Calculated properties

Task: estimate the DFT-r2SCAN result for tetragonal plutonium nickel silicide PuNi2Si2 in I4/mmm.
Answer: unit cell volume 150.1 Å³ and number of formula units Z 2

Q: What does DFT-r2SCAN give for cubic La-Pt-Au compound LaPt4Au in F-43m?
A: The unit cell volume is 445.0 Å³ and the number of atoms in the cell is 24.

Q: What does DFT-r2SCAN give for cubic copper manganese tantalum selenide Cu6MnTaSe8 in F-43m?
A: The unit cell volume is 1436 Å³ and the number of formula units Z is 4.

Task: estimate the PET-OMAD-S (machine-learned potential) result for cubic magnesium cadmium oxide MgCd3O4 in Pm-3m.
Answer: unit cell volume 98.48 Å³ and number of formula units Z 1

Q: What does PBEsol+D3(BJ) give for Li2ClF in P4/mmm?
A: The unit cell volume is 48.91 Å³, the number of atoms in the cell is 4 and the volume per atom is 12.23 Å³.

Task: estimate the DFT-PBEsol result for tetragonal ThCuPO in P4/nmm.
Answer: unit cell volume 121.8 Å³ and number of formula units Z 2

Q: What does SevenNet-l3i5 (machine-learned potential) give for CsCl-type TiCo?
A: The unit cell volume is 26.40 Å³ and the number of formula units Z is 1.

Q: What does DFT-PBEsol give for CuTiF6 in I4/m?
A: The unit cell volume is 223.1 Å³, the number of atoms in the cell is 16 and the volume per atom is 13.94 Å³.